β-YbPdSn by r2SCAN -> volume of the unit cell (12 atoms) 264.1 Å³
SrPt4Si12 [Im-3] by r2SCAN -> volume of the unit cell (Z = 2) 591.3 Å³
CdHg3Te4 [I-42m] by HISS+SOC -> volume of the unit cell 548.9 Å³, number of formula units Z 2
Al2H6B3C3P5O20 [P21] by HSEsol -> volume of the unit cell 857.2 Å³, number of formula units Z 2
Cu2CdSiS2Te2 [Fmm2] by PET-OMAD-S+D3(BJ) (machine-learned potential) -> volume of the unit cell (32 atoms) 701.3 Å³, volume per atom 21.92 Å³
Pd4AsN7 [R3] by PET-MAD-S 1.6 (machine-learned potential) -> volume of the unit cell (hexagonal axes) 434.5 Å³, number of atoms in the cell 36
SnGe2C [P3m1] by r2SCAN+rVV10 -> volume of the unit cell (Z = 1) 76.80 Å³, volume per atom 19.20 Å³
C17H15NO4 [P1] by PET-MAD-S 1.6+D3(BJ) (machine-learned potential) (remark: doubtful: the cell isn't fully relaxed) -> volume of the unit cell 347.1 Å³, number of formula units Z 1
NbVGa2 [P4/mmm] by r2SCAN -> volume of the unit cell 60.88 Å³, number of formula units Z 1
Sc6Ru3Pt2 [Immm] by r2SCAN+SOC -> volume of the unit cell (Z = 2) 394.4 Å³, volume per atom 17.93 Å³
Cd4S3Se [Amm2] by PET-OMat-S (machine-learned potential) -> volume of the unit cell 432.8 Å³, number of formula units Z 2
Sb8SeSTe10 [P-1] by revPBE+D3(BJ) -> volume of the unit cell 592.8 Å³, number of atoms in the cell 20, volume per atom 29.64 Å³
Ag2GeS3 [Cmc21] by HSE06+D3 -> volume of the unit cell 517.0 Å³, number of formula units Z 4, volume per atom 21.54 Å³
Ba5CoPb3O12 [Cm] by PBE+U -> volume of the unit cell 748.0 Å³, number of formula units Z 2
SiSbTe3 [R-3] by rVV10 -> volume of the unit cell (hexagonal axes, Z = 6) 998.6 Å³
NaCaSb [P63/mmc] by r2SCAN -> volume of the unit cell 169.7 Å³, number of formula units Z 2, volume per atom 28.29 Å³